{"compound": "Zn3AuAg4Ba2", "space_group": "P-4m2", "method": "r2SCAN meta-GGA", "density of states at the Fermi level with spin-orbit coupling [per eV per atom]": 0.45}